When chalcopyrite MgSiP2 [I-42d] is calculated with DFT (PBEsol), the cell volume V is 331.1 Å³, the number of formula units Z is 4 and the volume per atom is 20.69 Å³.
We ran MACE-MPA-0 (machine-learned potential) on In5Ni4Sn3 [P-43m, cubic] and found that its cell volume V is 242.5 Å³, its number of formula units Z is 1 and its volume per atom is 20.21 Å³.
When Ru3Si2Zn [P4/mmm, tetragonal] is calculated with PET-MAD-S 1.6 (machine-learned potential), the cell volume V (Z = 1) is 75.94 Å³.
When Cd5BeS3Se3 [P3m1] is calculated with DFT (r2SCAN), the cell volume V is 302.8 Å³, the number of formula units Z is 1 and the volume per atom is 25.23 Å³.
When AsGaLaNiRh [P4/nmm, tetragonal] is calculated with DFT (r2SCAN), the cell volume V is 179.2 Å³ and the number of atoms in the cell is 10.
When O5Ta2 [Cmmm, orthorhombic] is calculated with DFT (PBE), the cell volume V is 197.4 Å³ and the number of formula units Z is 2.
We ran PET-MAD-S 1.6+D3(BJ) (machine-learned potential) on Li2CaSiO4 [I-42m] and found that its cell volume V is 160.0 Å³, its number of atoms in the cell is 16 and its volume per atom is 10.00 Å³.
We ran DFT (PBEsol) on Ca2Sb2Zn [C2/m, monoclinic] and found that its cell volume V is 525.1 Å³ and its number of atoms in the cell is 20.
We ran PET-OMat-S (machine-learned potential) on Ti4CoCu3 [I4mm] and found that its cell volume V is 224.8 Å³ and its number of atoms in the cell is 16.
When CaGe2 [P-3m1, trigonal] is calculated with DFT (r2SCAN), the cell volume V is 69.00 Å³, the number of formula units Z is 1 and the volume per atom is 23.00 Å³.
We ran DFT (PBEsol) on AgCa5 [C2/m, monoclinic] and found that its cell volume V is 421.9 Å³ and its number of atoms in the cell is 12.
When Pd3Pb2As [Cmc21] is calculated with DFT (r2SCAN), the cell volume V (Z = 4) is 483.6 Å³.
When GeNi2Si [Pmn21, orthorhombic] is calculated with PET-OMat-S (machine-learned potential), the cell volume V is 102.9 Å³ and the number of atoms in the cell is 8.
When Hf3SiO8 [C2/m] is calculated with DFT (PBEsol), the cell volume V (Z = 2) is 270.9 Å³ and the volume per atom is 11.29 Å³.
When AlCu [P4/mmm] is calculated with PBE+D3(BJ), the cell volume V is 25.74 Å³ and the number of atoms in the cell is 2.
When NbPd2Ta [P4/mmm, tetragonal] is calculated with AM05, the cell volume V is 62.83 Å³ and the number of formula units Z is 1.